DFT results

With r2SCAN, we obtain for PdZnIn (space group I4/mmm) a CIELAB lightness L* of 81, a color coordinate a* of 10, a CIELAB b* (+ yellow, − blue) of 11 and a colour coordinate C* (CIELAB) of 15. With r2SCAN+SOC, we obtain for NiPt2Cu (space group R-3m) a Cu orbital moment for magnetization along the c axis of 0.004 μB. With r2SCAN, we obtain for SnTiCa₂Si₂O₁₀ (space group #2) a density of states effective mass for electrons of 12 m_0, an effective density of states at the conduction band edge at 300 K of 1e+21 cm^-3, an energy difference between the first and second conduction bands of 0.29 eV, a hole effective mass of 4.7 m_0, a hole density-of-states effective mass of 7.3 m_0 and a NV (300 K) of 5e+20 cm^-3. With r2SCAN+rVV10, we obtain for Pnma SrCO3(001) on P63/mmc InGaO3(0001) an interfacial work of separation of 0.899 J/m^2, a d_min (film–substrate) of 1.96 angstrom and an interface dipole potential of -2.10 eV.